Simulation summary

Crystal, Space group, Case, Functional, Remark, Result
HfZr2Pt4Sb4, "I-42m, tetragonal", hole carriers, r2SCAN + spin-orbit coupling, "The undoped crystal's own electrons and holes change the coefficient by 10 μV/K or more up to 10¹⁸ per cm³ at 900 K, and the second set's often at heavier doping and lower temperature too. Those values hang on the gap, and on giving electrons and holes the same relaxation time. HSE06 gives these bands a gap of 1.15 eV", highest power factor over relaxation time (300 K) 14 ×10¹⁰ W/(m K² s); highest power factor over relaxation time (600 K) 34 ×10¹⁰ W/(m K² s); highest power factor over relaxation time (900 K) 47 ×10¹⁰ W/(m K² s)
CdZn3O4, "P3m1, trigonal", electron transport, r2SCAN + spin-orbit coupling, "The undoped crystal's own electrons and holes change the coefficient by 10 μV/K or more up to 10¹⁸ per cm³ at 900 K, and the second set's often at heavier doping and lower temperature too. Those values hang on the gap, and on giving electrons and holes the same relaxation time. r2SCAN usually makes a gap too narrow. HSE06 gives these bands a gap of 1.70 eV", highest power factor over relaxation time (300 K) 1.5 ×10¹⁰ W/(m K² s); highest power factor over relaxation time (600 K) 4.1 ×10¹⁰ W/(m K² s); highest power factor over relaxation time (900 K) 7.5 ×10¹⁰ W/(m K² s)
cubic BaSnO3, Pm-3m, electrons, HSE06 + spin-orbit coupling, -, highest power factor over relaxation time (300 K) 1.9 ×10¹⁰ W/(m K² s); highest power factor over relaxation time (600 K) 5.2 ×10¹⁰ W/(m K² s); highest power factor over relaxation time (900 K) 9.4 ×10¹⁰ W/(m K² s)
MgCdO2, "Cm, monoclinic", electron transport, r2SCAN + spin-orbit coupling, -, highest power factor over relaxation time (300 K) 2.1 ×10¹⁰ W/(m K² s); highest power factor over relaxation time (600 K) 5.8 ×10¹⁰ W/(m K² s); highest power factor over relaxation time (900 K) 11 ×10¹⁰ W/(m K² s)
cubic perovskite PbTiO3, -, hole carriers, HSE06 + spin-orbit coupling, -, highest power factor over relaxation time (300 K) 9.7 ×10¹⁰ W/(m K² s); highest power factor over relaxation time (600 K) 26 ×10¹⁰ W/(m K² s); highest power factor over relaxation time (900 K) 46 ×10¹⁰ W/(m K² s)
Ca4BiNTe, "Cmcm, orthorhombic", hole carriers, r2SCAN + spin-orbit coupling, "The undoped crystal's own electrons and holes change the coefficient by 10 μV/K or more up to 10¹⁸ per cm³ at 900 K, and the second set's often at heavier doping and lower temperature too. Those values hang on the gap, and on giving electrons and holes the same relaxation time. r2SCAN usually makes a gap too narrow. HSE06 gives these bands a gap of 0.87 eV", highest power factor over relaxation time (300 K) 3.0 ×10¹⁰ W/(m K² s); highest power factor over relaxation time (600 K) 9.6 ×10¹⁰ W/(m K² s); highest power factor over relaxation time (900 K) 17 ×10¹⁰ W/(m K² s)
Ca3Si3O8(OH)2, P-1, electrons, r2SCAN + spin-orbit coupling, -, highest power factor over relaxation time (300 K) 2.9 ×10¹⁰ W/(m K² s); highest power factor over relaxation time (600 K) 7.9 ×10¹⁰ W/(m K² s); highest power factor over relaxation time (900 K) 14 ×10¹⁰ W/(m K² s)
InSnTe, R-3m, electrons, r2SCAN + spin-orbit coupling, "The undoped crystal's own electrons and holes change the coefficient by 10 μV/K or more up to 10¹⁸ per cm³ at 300 K, up to 10¹⁸ at 600 K and up to 10¹⁹ at 900 K, and the second set's often at heavier doping and lower temperature too. Those values hang on the gap, and on giving electrons and holes the same relaxation time. r2SCAN usually makes a gap too narrow. HSE06 gives these bands a gap of 0.20 eV", "highest power factor over relaxation time (with a coefficient of at least 100 microvolt per K, 300 K) 0.49 ×10¹⁰ W/(m K² s)"